Computed values

formula & symmetry & system & method & remark & result \\
\hline
monoclinic hafnium tantalum nickel silicide HfTaNiSi$_2$(0 1 0) surface & C2/m, no. 12 & 5.7 Å thick film & DFT-PBEsol & - & D(E) averaged from about 0.2 eV below to about 0.2 eV above E$_F$ 0.835 states/eV per atom \\
hexagonal Pt$_2$In intermetallic & P6$_3$/mmc, no. 194 & under biaxial strain of +2% in the (0001) plane & DFT-r2SCAN & - & D(E) averaged from about 0.2 eV below to about 0.2 eV above E$_F$ 0.341 states/eV per atom; strain energy per atom 16.53 meV/atom; mean in-plane stress σ$_∥$ (positive = tensile) 7.446 GPa \\
cubic RuAg intermetallic & Pm$\bar{3}$m, no. 221 & - & MS2 & - & D(E) averaged from about 0.2 eV below to about 0.2 eV above E$_F$ 1.419 states/eV per atom; average Fermi velocity 3.765 10⁵ m/s \\
Ba2RuZnO6 & Fm-3m & - & DFT-PBEsol & not the ground state & D(E) averaged from about 0.2 eV below to about 0.2 eV above E$_F$ 0.515 states/eV per atom; electron spin polarization in an energy window around E$_F$ 86.34 %; Hill shear modulus 61.51 GPa; VRH Young's modulus 161.2 GPa; maximum atom-resolved spin moment 1.024 μ_B; polycrystalline Poisson's ratio ν (Hill average) 0.310 \\
orthorhombic IrCo$_3$Ni$_2$ intermetallic & Amm2, no. 38 & - & DFT-PBEsol & - & D(E) averaged from about 0.2 eV below to about 0.2 eV above E$_F$ 1.064 states/eV per atom; electron spin polarization in an energy window around E$_F$ -34.29 %; Hill shear modulus 116.4 GPa; VRH Young's modulus 302.8 GPa; maximum atom-resolved spin moment 1.854 μ_B; polycrystalline Poisson's ratio ν (Hill average) 0.300 \\
hexagonal barium cadmium germanide BaCdGe & P6$_3$/mmc, no. 194 & - & r2SCAN+rVV10 & - & D(E) averaged from about 0.2 eV below to about 0.2 eV above E$_F$ 0.132 states/eV per atom \\
tetragonal Ta$_5$Ru$_3$ intermetallic & P4/mmm, no. 123 & - & r2SCAN+SOC & doubtful: the average over energy may be far from the value at the Fermi level itself, and can even change the other way & D(E) averaged from about 0.2 eV below to about 0.2 eV above E$_F$ 1.056 states/eV per atom \\
orthorhombic La$_3$Ga$_4$ intermetallic & Immm, no. 71 & - & r2SCAN+rVV10+SOC & - & D(E) averaged from about 0.2 eV below to about 0.2 eV above E$_F$ 0.580 states/eV per atom \\